1. SrCaSi in Pnma, No. 62, boron-for-silicon substitution, in the growth that favours it most: r2SCAN with HSE06 band edges (remark: further charges may be stable) formation energy E_f of the defect with charge +3 for a Fermi level at the top of the valence band 1.71 eV, formation energy E_f of the defect with charge +1 for a Fermi level at the top of the valence band 1.86 eV, formation energy E_f of the defect with charge 0 for a Fermi level at the top of the valence band 2.06 eV, formation energy E_f of the defect with charge -1 for a Fermi level at the top of the valence band 2.72 eV
2. SbAs3Se6 in P21/m, Se on As's site, site 2e at 0.36 0.25 0.95, in the growth that favours it most: r2SCAN+rVV10 with HSE06 band edges (remark: further charges may be stable) formation energy E_f of the defect with charge +1 for a Fermi level at the top of the valence band 0.33 eV, formation energy E_f of the defect with charge 0 for a Fermi level at the top of the valence band 1.08 eV, formation energy E_f of the defect with charge -1 for a Fermi level at the top of the valence band 1.80 eV
3. Nb2MoO8 in P1, F on O's site, site 1a at 1.0 0.55 0.0, in the growth that favours it most: r2SCAN with HSE06 band edges (remark: further charges may be stable) formation energy E_f of the defect with charge +1 for a Fermi level at the top of the valence band -2.46 eV
4. alpha-LaB3O6, chlorine-for-oxygen substitution, site 8f at 0.2 0.42 0.5, in the growth that favours it most: r2SCAN with HSE06 band edges formation energy E_f of the defect with charge +1 for a Fermi level at the top of the valence band -1.62 eV, formation energy E_f of the defect with charge 0 for a Fermi level at the top of the valence band 3.91 eV, formation energy E_f of the defect with charge -1 for a Fermi level at the top of the valence band 8.18 eV
5. InAlP2 in I-42d, Al vacancy, in the growth that favours it most: r2SCAN with HSE06 band edges formation energy E_f of the defect with charge +3 for a Fermi level at the top of the valence band 0.83 eV, formation energy E_f of the defect with charge +2 for a Fermi level at the top of the valence band 1.46 eV, formation energy E_f of the defect with charge +1 for a Fermi level at the top of the valence band 1.76 eV, formation energy E_f of the defect with charge 0 for a Fermi level at the top of the valence band 3.38 eV, formation energy E_f of the defect with charge -2 for a Fermi level at the top of the valence band 5.86 eV, formation energy E_f of the defect with charge -3 for a Fermi level at the top of the valence band 7.47 eV
6. scheelite-type LuVO4 in I41/a, interstitial Lu, in the growth that favours it most: r2SCAN with HSE06 band edges formation energy E_f of the defect with charge +3 for a Fermi level at the top of the valence band -3.54 eV, formation energy E_f of the defect with charge +1 for a Fermi level at the top of the valence band 1.92 eV, formation energy E_f of the defect with charge 0 for a Fermi level at the top of the valence band 5.21 eV
7. Ag2SnSeS2 in Cmc21, No. 36, fluorine-for-sulfur substitution, in the growth that favours it most: r2SCAN+rVV10 with HSE06 band edges formation energy E_f of the defect with charge +1 for a Fermi level at the top of the valence band 0.36 eV, formation energy E_f of the defect with charge -1 for a Fermi level at the top of the valence band 2.01 eV
8. Te2O5 in P21, No. 4, hydrogen interstitial defect, in equilibrium with the phases into which the crystal would decompose: r2SCAN with HSE06 band edges formation energy E_f of the defect with charge +1 for a Fermi level at the top of the valence band -1.27 eV, formation energy E_f of the defect with charge 0 for a Fermi level at the top of the valence band 1.39 eV, formation energy E_f of the defect with charge -1 for a Fermi level at the top of the valence band 3.21 eV
9. Sn3GeO8 in Immm, No. 71, vacancy on the oxygen sublattice, site 8m at 0.27 0 0.19, in the growth that favours it most: r2SCAN with HSE06 band edges formation energy E_f of the defect with charge +2 for a Fermi level at the top of the valence band -3.20 eV
10. Sr2Bi2O2S3 in C2/m, No. 12, hydrogen interstitial defect, in the growth that favours it most: r2SCAN with HSE06 band edges formation energy E_f of the defect with charge +1 for a Fermi level at the top of the valence band -0.19 eV, formation energy E_f of the defect with charge 0 for a Fermi level at the top of the valence band 1.88 eV, formation energy E_f of the defect with charge -1 for a Fermi level at the top of the valence band 3.20 eV
11. CaCu2O4 in I41/a, O vacancy, in equilibrium with the phases into which the crystal would decompose: r2SCAN with HSE06 band edges (remark: further charges may be stable) formation energy E_f of the defect with charge +2 for a Fermi level at the top of the valence band -1.16 eV, formation energy E_f of the defect with charge +1 for a Fermi level at the top of the valence band -0.44 eV, formation energy E_f of the defect with charge 0 for a Fermi level at the top of the valence band 1.32 eV
12. Ag2HgSiS4 in Pmn21, No. 31, silver antisite on the mercury site, in the growth that favours it most: r2SCAN with HSE06 band edges formation energy E_f of the defect with charge +1 for a Fermi level at the top of the valence band 1.05 eV, formation energy E_f of the defect with charge 0 for a Fermi level at the top of the valence band 0.63 eV, formation energy E_f of the defect with charge -1 for a Fermi level at the top of the valence band 0.70 eV, formation energy E_f of the defect with charge -3 for a Fermi level at the top of the valence band 4.84 eV
13. BaTi5O11 in P21/c, No. 14, native oxygen interstitial, in the growth that favours it most: r2SCAN with HSE06 band edges (remark: further charges may be stable) formation energy E_f of the defect with charge -2 for a Fermi level at the top of the valence band 7.56 eV
14. Zn4Se3S in R3m, No. 160, native sulfur interstitial, in the growth that favours it most: r2SCAN with HSE06 band edges formation energy E_f of the defect with charge +2 for a Fermi level at the top of the valence band 2.33 eV, formation energy E_f of the defect with charge +1 for a Fermi level at the top of the valence band 1.82 eV, formation energy E_f of the defect with charge 0 for a Fermi level at the top of the valence band 2.12 eV, formation energy E_f of the defect with charge -1 for a Fermi level at the top of the valence band 5.01 eV, formation energy E_f of the defect with charge -2 for a Fermi level at the top of the valence band 6.71 eV
15. La4Zr3O12 in P1, No. 1, nitrogen-for-oxygen substitution, site 1a at 0.66 0.49 0.18, in the growth that favours it most: r2SCAN with HSE06 band edges formation energy E_f of the defect with charge +3 for a Fermi level at the top of the valence band -4.27 eV, formation energy E_f of the defect with charge +2 for a Fermi level at the top of the valence band -3.08 eV, formation energy E_f of the defect with charge 0 for a Fermi level at the top of the valence band 1.85 eV, formation energy E_f of the defect with charge -1 for a Fermi level at the top of the valence band 3.80 eV
16. MgCuAs in P4/nmm, No. 129, copper antisite on the magnesium site, in the growth that favours it most: r2SCAN with HSE06 band edges formation energy E_f of the defect with charge 0 for a Fermi level at the top of the valence band 0.33 eV, formation energy E_f of the defect with charge -1 for a Fermi level at the top of the valence band 0.34 eV
17. LiAlSi2O6 in C2/c, Al on Li's site, in the growth that favours it most: r2SCAN with HSE06 band edges formation energy E_f of the defect with charge -4 for a Fermi level at the top of the valence band 31.73 eV
18. GeSeS in P21/c, No. 14, native sulfur interstitial, in the growth that favours it most: r2SCAN+rVV10 with HSE06 band edges formation energy E_f of the defect with charge +1 for a Fermi level at the top of the valence band 0.38 eV, formation energy E_f of the defect with charge 0 for a Fermi level at the top of the valence band 0.75 eV, formation energy E_f of the defect with charge -1 for a Fermi level at the top of the valence band 4.28 eV
19. MgTa2O6 in Pbcn, interstitial H, in the growth that favours it most: r2SCAN with HSE06 band edges formation energy E_f of the defect with charge +1 for a Fermi level at the top of the valence band -2.50 eV, formation energy E_f of the defect with charge 0 for a Fermi level at the top of the valence band 2.09 eV, formation energy E_f of the defect with charge -1 for a Fermi level at the top of the valence band 6.99 eV
20. AgMgGaSe3 in Cm, No. 8, silicon-for-gallium substitution, in the growth that favours it most: r2SCAN+rVV10 with HSE06 band edges (remark: further charges may be stable) formation energy E_f of the defect with charge +1 for a Fermi level at the top of the valence band 0.24 eV, formation energy E_f of the defect with charge -1 for a Fermi level at the top of the valence band 3.20 eV
21. GeAsSe in Pnna, S on Se's site, in the growth that favours it most: r2SCAN+rVV10 with HSE06 band edges (remark: further charges may be stable) formation energy E_f of the defect with charge 0 for a Fermi level at the top of the valence band 0.00 eV
22. α-PbO2-type SnO2 in Pbcn, No. 60, nitrogen-for-oxygen substitution, in the growth that favours it most: r2SCAN with HSE06 band edges formation energy E_f of the defect with charge +3 for a Fermi level at the top of the valence band -0.85 eV, formation energy E_f of the defect with charge 0 for a Fermi level at the top of the valence band 2.69 eV, formation energy E_f of the defect with charge -1 for a Fermi level at the top of the valence band 5.63 eV
23. C-type Y2O3, gold interstitial defect, in the growth that favours it most: r2SCAN with HSE06 band edges (remark: further charges may be stable) formation energy E_f of the defect with charge 0 for a Fermi level at the top of the valence band 5.68 eV
24. RbYO2 in R-3m, No. 166, carbon-for-oxygen substitution, in the growth that favours it most: r2SCAN with HSE06 band edges (remark: further charges may be stable) formation energy E_f of the defect with charge +4 for a Fermi level at the top of the valence band -4.07 eV, formation energy E_f of the defect with charge +1 for a Fermi level at the top of the valence band 2.68 eV, formation energy E_f of the defect with charge 0 for a Fermi level at the top of the valence band 4.78 eV, formation energy E_f of the defect with charge -1 for a Fermi level at the top of the valence band 8.25 eV
25. Cs(NH3)NH2 in Pnma, No. 62, copper interstitial defect, in equilibrium with the phases into which the crystal would decompose: r2SCAN with HSE06 band edges formation energy E_f of the defect with charge +1 for a Fermi level at the top of the valence band -1.07 eV, formation energy E_f of the defect with charge -1 for a Fermi level at the top of the valence band 6.17 eV
26. 4H-SnS2, tin antisite on the sulfur site, site 2a at 0 0 0.12, in the growth that favours it most: r2SCAN+rVV10 with HSE06 band edges (remark: further charges may be stable) formation energy E_f of the defect with charge +4 for a Fermi level at the top of the valence band -4.16 eV, formation energy E_f of the defect with charge +3 for a Fermi level at the top of the valence band -2.65 eV, formation energy E_f of the defect with charge +2 for a Fermi level at the top of the valence band -1.22 eV, formation energy E_f of the defect with charge +1 for a Fermi level at the top of the valence band 0.69 eV
27. Ta2RuPtSn2 in I-42d, Sb on Sn's site, in the growth that favours it most: r2SCAN with HSE06 band edges (remark: further charges may be stable) formation energy E_f of the defect with charge +1 for a Fermi level at the top of the valence band -0.63 eV, formation energy E_f of the defect with charge 0 for a Fermi level at the top of the valence band 0.81 eV
28. emplectite BiCuS2, copper antisite on the bismuth site, in the growth that favours it most: r2SCAN+rVV10 with HSE06 band edges (remark: further charges may be stable) formation energy E_f of the defect with charge 0 for a Fermi level at the top of the valence band 1.67 eV, formation energy E_f of the defect with charge -1 for a Fermi level at the top of the valence band 1.68 eV, formation energy E_f of the defect with charge -2 for a Fermi level at the top of the valence band 1.87 eV
29. bridgmanite (MgSiO3) in Pnma, interstitial Si, in the growth that favours it most: r2SCAN with HSE06 band edges (remark: further charges may be stable) formation energy E_f of the defect with charge +4 for a Fermi level at the top of the valence band -7.92 eV, formation energy E_f of the defect with charge +3 for a Fermi level at the top of the valence band -4.55 eV, formation energy E_f of the defect with charge +2 for a Fermi level at the top of the valence band -1.41 eV, formation energy E_f of the defect with charge +1 for a Fermi level at the top of the valence band 5.05 eV, formation energy E_f of the defect with charge 0 for a Fermi level at the top of the valence band 10.92 eV
30. KCu4AsS4 in P21, No. 4, barium-for-potassium substitution, in the growth that favours it most: r2SCAN with HSE06 band edges (remark: further charges may be stable) formation energy E_f of the defect with charge +1 for a Fermi level at the top of the valence band -0.42 eV, formation energy E_f of the defect with charge 0 for a Fermi level at the top of the valence band 1.32 eV, formation energy E_f of the defect with charge -1 for a Fermi level at the top of the valence band 2.96 eV
31. Li2CaGeO4 in I-42m, Ge vacancy, in the growth that favours it most: r2SCAN with HSE06 band edges (remark: further charges may be stable) formation energy E_f of the defect with charge +4 for a Fermi level at the top of the valence band 1.87 eV, formation energy E_f of the defect with charge +3 for a Fermi level at the top of the valence band 1.09 eV, formation energy E_f of the defect with charge +2 for a Fermi level at the top of the valence band 1.31 eV, formation energy E_f of the defect with charge +1 for a Fermi level at the top of the valence band 2.90 eV, formation energy E_f of the defect with charge 0 for a Fermi level at the top of the valence band 5.26 eV, formation energy E_f of the defect with charge -1 for a Fermi level at the top of the valence band 8.49 eV
32. Dy2O3 in Ia-3, No. 206, chromium-for-dysprosium substitution, site 8a at 0 0 0, in the growth that favours it most: r2SCAN with HSE06 band edges formation energy E_f of the defect with charge -3 for a Fermi level at the top of the valence band 17.43 eV